C14 MgCo2 was studied in r²SCAN, where its total spin moment equals 3.2 μB/formula unit. zircon-type YCrO4 was studied in r²SCAN, where its total spin moment equals 1.00 μB/formula unit. Sr2Mn2OSe2F2 (I4/mmm) was studied in LDA, where its total spin moment equals 0.00 μB/formula unit. lithiophilite (LiMnPO4) was studied in PBE+U (remark: in its own antiferromagnetic order), where its total spin moment equals 0.00 μB/formula unit. SnP2O6 (R-3) was studied in r²SCAN, where its total spin moment equals 0.00 μB/formula unit. Within r²SCAN, NdCr2AsO (I4_1/amd) (remark: 4f moments left out) is found to have a total spin moment of 0.00 μB/formula unit. NbNS (Pmmn) was studied in r²SCAN+rVV10, where its total spin moment equals 0.00 μB/formula unit. Cs8Cu16V7MoSe32 (P1) was studied in r²SCAN+rVV10 (remark: the magnetic order is undecided), where its total spin moment equals 1.00 μB/formula unit. Within r²SCAN, SrCaPb2O6 (Pmn21) is found to have a total spin moment of 0.00 μB/formula unit. Within r²SCAN+rVV10, Fe(NH3)(NH2)Cl (P1) is found to have a total spin moment of 0.00 μB/formula unit. Within r²SCAN, Li3PO2S2 (Pca2_1) is found to have a total spin moment of 0.00 μB/formula unit. Within r²SCAN+rVV10, Rb3Np2HfS6 (C2/m) is found to have a total spin moment of 0.00 μB/formula unit.